Calculated properties

Formula	Space group	Theory	Result
ordered Hf0.8Ti0.2Rh	P4/mmm	r2SCAN	interband ε2 (3 eV) 12; interband ε2 (5 eV) 13
Zn3AuNi2Zr2Hf	Amm2	r2SCAN	interband ε2 (0.5 eV) 80; interband ε2 (0.75 eV) 33; interband ε2 (1 eV) 22; interband ε2 (1.25 eV) 17; interband ε2 (1.5 eV) 22; interband ε2 (2 eV) 34
La4SiTeS2	P2/m	r²SCAN+rVV10	interband ε2 (3 eV) 5.9; interband ε2 (5 eV) 7.7
AlCrRh2	Fm-3m	r2SCAN	interband ε2 (3 eV) 12; interband ε2 (5 eV) 10
Nb3ZrCa4N8	R-3m	r2SCAN	interband ε2 (3 eV) 7.9; interband ε2 (5 eV) 4.1
Y2ZrIr2	Immm	r2SCAN	interband ε2 (3 eV) 13; interband ε2 (5 eV) 7.7
CaPd6Ag5	Immm	r2SCAN	interband ε2 (3 eV) 11; interband ε2 (5 eV) 4.8
Zn3Ru	I4/mmm	r2SCAN	interband ε2 (3 eV) 15; interband ε2 (5 eV) 8.9